Computed values

We ran r2SCAN meta-GGA on ZrRuSi (Pnma) and found that its volume of the unit cell is 193.6 Å³ and its number of formula units Z is 4.

When Li$_6$SiWTe$_8$ (P$\bar{4}$2m) is calculated with r2SCAN+rVV10, the unit cell volume (16 atoms) is 537.9 Å³.

When KSeO2F (P21/m) is calculated with HSE06 hybrid DFT, the unit cell volume is 194.1 Å³ and the number of atoms in the cell is 10.

We ran DFT-LDA on PbAs (P-6m2) and found that its conventional cell volume is 47.01 Å³, its number of formula units Z is 1 and its volume per atom is 23.51 Å³.

We ran DFT (PBEsol) on SrCa2Mg2Ga2 (R-3m) and found that its unit cell volume (hexagonal axes, Z = 3) is 577.7 Å³ and its volume per atom is 27.51 Å³.

When HfTiSi (Fmmm) is calculated with r2SCAN meta-GGA, the cell volume (Z = 8) is 408.5 Å³.

When La$_5$Nb$_2$O$_{12}$ (C2/m) is calculated with r2SCAN meta-GGA, the cell volume is 594.3 Å³, the number of formula units Z is 2 and the volume per atom is 15.64 Å³.

We ran r2SCAN+U on Co$_2$Ti$_3$O$_8$ (R$\bar{3}$m) and found that its unit cell volume (hexagonal axes) is 440.3 Å³ and its number of atoms in the cell is 39.